First-principles data

1. Ba2Pt4Zn3Ga (P-4m2): r2SCAN resistivity times mean free path along worst axis 40.2 ×10⁻¹⁶ Ω m²
2. orthorhombic Mg₈Ni₂In₃ (Cmmm, No. 65): r2SCAN interband ε2 (0.5 eV) 105, interband ε2 (0.75 eV) 67, interband ε2 (1 eV) 43, interband ε2 (1.25 eV) 29, interband ε2 (1.5 eV) 25, interband ε2 (2 eV) 23
3. a-Mg₀.₈Nd₀.₂O₁.₁/GaN stack: r2SCAN (remark: a learned potential made the glass) insulator density 4.10 g/cm³, insulator's optical permittivity 3.27
4. orthorhombic LaLuS₃ (Pnma, No. 62): r2SCAN density 5.57 g/cm³, energy above competing phases -5 meV/atom, cohesive energy 5.85 eV/atom
5. monoclinic Mg₂TaPd₃Sb₃ (Cc, No. 9): r2SCAN calculated band gap 0.47 eV
6. trigonal NbTi₅C₆ (P3̄m1, No. 164): AM05 density of states within about 0.4 eV of the Fermi level 0.227 states/eV per atom
7. orthorhombic LaIr₂P (Cmcm, No. 63): r2SCAN unscreened plasma energy of free electrons 3.26 eV, least unscreened plasma energy over polarisations 2.53 eV, lowest plasmon 15.64 eV, sunlight absorbed by an opaque piece 50 %, daylight through a 10 nm film 23 %, width of hyperbolic range 0.00 eV
8. tetragonal Cd₃Mn₂Te₅ (I4̄m2, No. 119), at 300 kelvin: r²SCAN+rVV10 lattice thermal conductivity 3.7 W/(m K), isotopically pure lattice thermal conductivity 3.8 W/(m K), lattice thermal conductivity in 100 nm grains 1.9 W/(m K), lattice thermal diffusivity 3.1 mm²/s, isochoric heat capacity 1.22 MJ/(m³ K), heat capacity weighted anharmonic linewidth percent of frequency 1.9
9. Mg5TaPt6 (Cmmm): r2SCAN reflectance (450 nm) 58 %, reflectance (550 nm) 63 %, reflectance (633 nm) 62 %, reflectance (650 nm) 61 %
10. B2 YAl (221): r2SCAN (remark: perhaps lowered by a distortion) surface energy 1.26 J/m²
11. monoclinic C₁₀H₁₂Cl₆FeO₈Ru₂ (P2₁/c, No. 14): r²SCAN+U+rVV10 magnetic moment 0.10 μB per atom
12. rhombohedral Sc₂Pd₆B (112̄0) (R3̄m, No. 166): r2SCAN surface energy 1.71 J/m²
13. RbGaMo2O8 (P-3m1): r2SCAN hole mass (in the ab plane) 2.8 m_e, hole mass (along c) 9.4 m_e
14. tetragonal Mg₃BeS₄ (I4̄2m, No. 121): r2SCAN volume 20.3 Å³ per atom
15. trigonal TaNbCAs (P3̄m1, No. 164): r2SCAN states at the Fermi level per eV per atom of its element (Ta 5d) 0.44, states at the Fermi level per eV per atom of its element (Nb 4d) 0.53, states at the Fermi level per eV per atom of its element (C 2p) 0.075, states at the Fermi level per eV per atom of its element (As 4s) 0.015, states at the Fermi level per eV per atom of its element (As 4p) 0.15
16. tetragonal Ba₄HfNb₉O₁₈ (P4/mmm, No. 123): r2SCAN colour CIELAB (L*) 66, colour CIELAB (a*) -3, colour CIELAB (b*) 16, colour CIELAB (C*) 16
17. hexagonal LiCaBi (P6₃/mmc, No. 194): HSE06 calculated smallest direct gap 1.029 eV
18. orthorhombic KCdPuTe₃ (Cmcm, No. 63): r²SCAN+rVV10 electron mass (along c) 1.9 m_e, electron mass (along a) 6.6 m_e
19. triclinic Na₂Ni₃O₅ (P1̄, No. 2): r²SCAN+U density 5.20 g/cm³, energy above competing phases 109 meV/atom
20. tetragonal BaZnBi₂ (I4/mmm, No. 139), electrons: HSE06 + SOC Seebeck coefficient at 900 K (doping 1e+18 per cm³) -5 μV/K, Seebeck coefficient at 900 K (doping 1e+19 per cm³) -6 μV/K, Seebeck coefficient at 900 K (doping 1e+20 per cm³) -18 μV/K, Seebeck coefficient at 900 K (doping 1e+21 per cm³) -72 μV/K
21. Sr2Ca3 (Fdd2): r2SCAN cohesive energy 1.93 eV/atom, density 2.02 g/cm³
22. tetragonal V₂MoZn (P4/nmm, No. 129): PBEsol lowest optical phonon at the zone centre (negative if imaginary) 67.29 cm⁻¹
23. Sc6AgZn3 (P21/m): r2SCAN electrons per atom (filled shells, Sc 3d) 2.0, band centre from the Fermi level (filled shells, Sc 3d) -1.29 eV, electrons per atom (filled shells, Ag 4d) 9.7, band centre from the Fermi level (filled shells, Ag 4d) -5.40 eV, electrons per atom (filled shells, Zn 3d) 9.9, band centre from the Fermi level (filled shells, Zn 3d) -7.15 eV
24. monoclinic CdIn₂Se₂Te₂ (C2, No. 5): HSE06 hole mass (harmonic mean over directions) 0.272 m_e